According to r²SCAN, harmonic, at constant volume, Ba2(O2)F2 (space group C2/m) has a harmonic vibrational heat capacity at 298 K calculated with r2SCAN of 133.8 J/(mol K).

At the r²SCAN, harmonic, at constant volume level, KPt2Se3 (space group P-3m1) shows a harmonic vibrational heat capacity at 298 K calculated with r2SCAN of 142.8 J/(mol K).

According to r²SCAN, harmonic, at constant volume, WRh2 intermetallic (space group Pnma) has a harmonic vibrational heat capacity at 298 K calculated with r2SCAN of 70.2 J/(mol K).

According to r²SCAN, harmonic, at constant volume, Sc5HfN5 (scandium hafnium nitride) (space group C2/m) (element: N) has a harmonic vibrational heat capacity at 298 K calculated with r2SCAN of 212 J/(mol K).

According to r²SCAN, harmonic, at constant volume, Mo2Si (molybdenum silicide) (space group I4/mcm) has a harmonic vibrational heat capacity at 298 K calculated with r2SCAN of 65.4 J/(mol K).

According to r²SCAN+rVV10, harmonic, at constant volume, Ca3CdTe4 (calcium cadmium telluride) (space group P-43m) has a harmonic vibrational heat capacity at 298 K calculated with r2SCAN of 192.8 J/(mol K).

At the r²SCAN, harmonic, at constant volume level, OsPt7Ru8Sc15V (space group Cm) (element: V) shows a harmonic vibrational heat capacity at 298 K calculated with r2SCAN of 742 J/(mol K).

According to r²SCAN, harmonic, at constant volume, AgCuGa2O4 (silver copper gallium oxide) (space group P-6m2) has a harmonic vibrational heat capacity at 298 K calculated with r2SCAN of 156.0 J/(mol K).

At the r²SCAN, harmonic, at constant volume level, CuZn7 (space group Fm-3m) shows a harmonic vibrational heat capacity at 298 K calculated with r2SCAN of 192.8 J/(mol K).

According to r²SCAN, harmonic, at constant volume, YPt2Zn3 intermetallic (space group P6/mmm) has a harmonic vibrational heat capacity at 298 K calculated with r2SCAN of 144.0 J/(mol K).

At the r²SCAN+rVV10, harmonic, at constant volume level, SbSc3Te2 (space group R-3m) (element: Te) shows a harmonic vibrational heat capacity at 298 K calculated with r2SCAN of 142.8 J/(mol K).

According to r²SCAN, harmonic, at constant volume, La3Pd4Zn4 (space group Immm) has a harmonic vibrational heat capacity at 298 K calculated with r2SCAN of 267 J/(mol K).

At the r²SCAN, harmonic, at constant volume level, Hg3BeS4 (mercury beryllium sulfide) (space group I-42m) (element: Hg) shows a harmonic vibrational heat capacity at 298 K calculated with r2SCAN of 179.2 J/(mol K).

According to r²SCAN, harmonic, at constant volume, CaAl2O4 (calcium aluminum oxide) (space group P21/m) has a harmonic vibrational heat capacity at 298 K calculated with r2SCAN of 119.7 J/(mol K). As measured, CaAl2O4 (P21/c) has a heat capacity of 118 J/(mol K) (powder, 298 K, adiabatic calorimetry).

At the r²SCAN+rVV10, harmonic, at constant volume level, CaZnBi2 intermetallic (space group P4/nmm) shows a harmonic vibrational heat capacity at 298 K calculated with r2SCAN of 97.6 J/(mol K).

According to r²SCAN, harmonic, at constant volume, Mg3N2 (space group Ia-3) has a harmonic vibrational heat capacity at 298 K calculated with r2SCAN of 92.0 J/(mol K). In experiments on it, the heat capacity is 104.53 J/(mol K) (298 K).

At the r²SCAN, harmonic, at constant volume level, YCu (space group Pm-3m) shows a harmonic vibrational heat capacity at 298 K calculated with r2SCAN of 48.6 J/(mol K).

At the r²SCAN, harmonic, at constant volume level, Fe4CoAl2 intermetallic (space group R-3m) shows a harmonic vibrational heat capacity at 298 K calculated with r2SCAN of 155.4 J/(mol K).

According to r²SCAN+rVV10, harmonic, at constant volume, ordered OsTe0.75Se1.25 (space group R3) (element: Te) has a harmonic vibrational heat capacity at 298 K calculated with r2SCAN of 69.9 J/(mol K).

At the r²SCAN, harmonic, at constant volume level, Sc3Se4 (space group Cmmm) shows a harmonic vibrational heat capacity at 298 K calculated with r2SCAN of 164.5 J/(mol K).

At the r²SCAN, harmonic, at constant volume level, Hf2TaSi2 (hafnium tantalum silicide) (space group P4/mbm) (element: Hf) shows a harmonic vibrational heat capacity at 298 K calculated with r2SCAN of 111.0 J/(mol K).

At the r²SCAN+rVV10, harmonic, at constant volume level, TmScRh2Te2 (space group P-4m2) (element: Te) shows a harmonic vibrational heat capacity at 298 K calculated with r2SCAN of 142.8 J/(mol K).

According to r²SCAN, harmonic, at constant volume, V3B2 (vanadium boride) (space group P4/mbm) has a harmonic vibrational heat capacity at 298 K calculated with r2SCAN of 88.5 J/(mol K).

At the r²SCAN, harmonic, at constant volume level, PtGa intermetallic (space group Pnma) shows a harmonic vibrational heat capacity at 298 K calculated with r2SCAN of 47.8 J/(mol K).

At the r²SCAN, harmonic, at constant volume level, Pd4Ge (palladium germanide) (space group P-1) shows a harmonic vibrational heat capacity at 298 K calculated with r2SCAN of 119.5 J/(mol K).

At the r²SCAN, harmonic, at constant volume level, Co3Be2B (cobalt beryllium boride) (space group Cmcm) shows a harmonic vibrational heat capacity at 298 K calculated with r2SCAN of 113.4 J/(mol K).

According to r²SCAN+rVV10, harmonic, at constant volume, F5TeTl (space group Pnma) has a harmonic vibrational heat capacity at 298 K calculated with r2SCAN of 152.6 J/(mol K).

According to r²SCAN, harmonic, at constant volume, CaCu5 (space group P6/mmm) (element: Ca) has a harmonic vibrational heat capacity at 298 K calculated with r2SCAN of 141.6 J/(mol K).

At the r²SCAN+rVV10, harmonic, at constant volume level, CdPRaSe2Sm (space group Cmcm) shows a harmonic vibrational heat capacity at 298 K calculated with r2SCAN of 143.4 J/(mol K).

According to r²SCAN, harmonic, at constant volume, ThRu intermetallic (space group Cmcm) has a harmonic vibrational heat capacity at 298 K calculated with r2SCAN of 48.8 J/(mol K).

At the r²SCAN, harmonic, at constant volume level, HfNi3 (space group Pm-3m) (element: Ni) shows a harmonic vibrational heat capacity at 298 K calculated with r2SCAN of 93.2 J/(mol K).

According to r²SCAN, harmonic, at constant volume, Sc2Ta3Ge4 (space group Pnma) has a harmonic vibrational heat capacity at 298 K calculated with r2SCAN of 209.7 J/(mol K).